First-principles data

formula; space group; theory; result
Y3Se2S; P-3m1, #164; r²SCAN; "interband ε_2 at 0.5 eV 39; interband ε_2 at 0.75 eV 12; interband ε_2 at 1 eV 5.4; interband ε_2 at 1.25 eV 3.6; interband ε_2 at 1.5 eV 2.6; interband ε_2 at 2 eV 1.9"
Zr2Ag2GeSiAs2; P-4m2, #115; r²SCAN; "interband ε_2 at 3 eV 17; interband ε_2 at 5 eV 12"
Sc5MgRu4; P4/mmm; r²SCAN; "interband ε_2 at 3 eV 13; interband ε_2 at 5 eV 10"
Ca2Pd8As; Amm2; r²SCAN; "interband ε_2 at 3 eV 9.8; interband ε_2 at 5 eV 4.5"